Computed values

Task: estimate the r²SCAN result for skutterudite iridium triantimonide.
Answer: electron Frohlich coupling 0.113, electron polaron binding 2.4 meV, electron polaron mass 0.15 m_e, hole Frohlich coupling 0.066, hole polaron binding 1.4 meV and hole polaron mass 0.052 m_e

Q: What does r²SCAN give for Rb6Si2O7 in P21/c?
A: The electron Frohlich coupling is 3.47, the electron polaron binding is 134 meV, the electron polaron mass is 0.94 m_e, the hole Frohlich coupling is 10.6 and the mean longitudinal polar phonon is 37 meV.

Task: estimate the r2SCAN+rVV10 and r2SCAN result for ZnGaAlTe₂Se₂ in P1, no. 1.
Answer: electron Frohlich coupling 0.547, electron polaron binding 16 meV, electron polaron mass 0.49 m_e, hole Frohlich coupling 0.667, hole polaron binding 20 meV and mean longitudinal polar phonon 30 meV

Task: estimate the r²SCAN result for Ba2Ga6O11 in Pnnm.
Answer: electron Frohlich coupling 2.15, electron polaron binding 109 meV, electron polaron mass 0.52 m_e and mean longitudinal polar phonon 49 meV

Q: What does r2SCAN+rVV10 and r2SCAN give for Rb2TeSe2 in Cmc21?
A: The electron Frohlich coupling is 1.52, the electron polaron binding is 25 meV, the electron polaron mass is 0.71 m_e and the mean longitudinal polar phonon is 17 meV.

Task: estimate the r²SCAN result for Nd(ClO₄)₃ (neodymium(III) perchlorate) in P6₃/m, no. 176.
Answer: electron Frohlich coupling 4.78, electron polaron binding 236 meV, hole Frohlich coupling 14.9 and mean longitudinal polar phonon 46 meV

Q: What does r²SCAN give for M'-holmium tantalate?
A: The electron Frohlich coupling is 3.27, the electron polaron binding is 242 meV, the electron polaron mass is 3.9 m_e, the hole Frohlich coupling is 3.55, the hole polaron binding is 263 meV and the hole polaron mass is 5.1 m_e.

Task: estimate the r²SCAN result for Ba₄SrF₁₀ in I4/m, no. 87.
Answer: electron Frohlich coupling 3.97, electron polaron binding 182 meV, electron polaron mass 1.3 m_e and mean longitudinal polar phonon 43 meV